Computed values

Task: estimate the DFT (r2SCAN) result for niobium zirconium carbide (NbZr2C) in Cmcm (+2% equibiaxial strain in (010)).
Answer: density of states within about 0.2 eV of the Fermi level 0.857 states/eV per atom, energy relative to the unstrained cell 11.42 meV/atom and mean in-plane stress, positive in tension 5.289 GPa

Task: estimate the DFT (r2SCAN) result for Ta2V in I4/mmm (on the lattice of Ta2Nb).
Answer: density of states within about 0.2 eV of the Fermi level 1.647 states/eV per atom and mean Fermi velocity 3.717 10⁵ m/s

Task: estimate the hybrid DFT (HSE06) result for the (101) surface of Ti5RhSb2 in I4/mcm (4.6 Å film).
Answer: density of states within about 0.2 eV of the Fermi level 0.770 states/eV per atom

Task: estimate the hybrid DFT (HSE06) result for γ-MoC (+1% equibiaxial strain in (10-10)).
Answer: density of states within about 0.2 eV of the Fermi level 0.154 states/eV per atom, mean Fermi velocity 6.222 10⁵ m/s, energy relative to the unstrained cell 4.862 meV/atom and mean in-plane stress, positive in tension 7.958 GPa

Task: estimate the MS2 result for lithium cobalt germanide (LiCo2Ge) in Fm-3m.
Answer: density of states within about 0.2 eV of the Fermi level 0.348 states/eV per atom and mean Fermi velocity 5.936 10⁵ m/s

Task: estimate the DFT (PBEsol) result for a thin (001)-oriented layer of LaRhAl2 intermetallic (about 11 Å thick, orientation given in the ordered crystal's axes, with gallium in place of the outermost aluminum).
Answer: density of states within about 0.2 eV of the Fermi level 0.672 states/eV per atom

Q: What does DFT-LDA give for a sheet of TaNbCSe2 (two layers, parallel, Se over Se) (remark: doubtful)?
A: The density of states within about 0.2 eV of the Fermi level is 0.234 states/eV per atom.

Q: What does HSE12s give for tantalum tungsten titanium carbide (TaWTiC3) in R3?
A: The density of states within about 0.2 eV of the Fermi level is 0.699 states/eV per atom.

Task: estimate the optB86b-vdW result for RhPdAg4 intermetallic in Pmmm.
Answer: density of states within about 0.2 eV of the Fermi level 0.556 states/eV per atom, spin polarisation near the Fermi level -24.95 % and largest spin moment on one atom 0.494 μB

Task: estimate the optB88-vdW result for the (11-20) surface of Sr2PtAl in R3m (10.8 Å film).
Answer: density of states within about 0.2 eV of the Fermi level 0.779 states/eV per atom

Task: estimate the DFT-LDA result for a thin (11-20)-oriented layer of cobalt nickel silicide (Co2NiSi3) (~8 Å thick ({110} of the parent cubic lattice)).
Answer: density of states within about 0.2 eV of the Fermi level 0.679 states/eV per atom

Task: estimate the BEEF-vdW result for Hf3Ni2Ga intermetallic in P4/mmm.
Answer: density of states within about 0.2 eV of the Fermi level 0.802 states/eV per atom